First-principles data

With DFT (PBEsol), we obtain for MoFe4 (space group I4/m) a unit cell volume of 118.0 Å³ and a number of formula units Z of 2.

Calculations on PbSnCTe (space group R3m, No. 160) with rev-vdW-DF2 yield a unit cell volume (hexagonal axes, 12 atoms) of 301.3 Å³.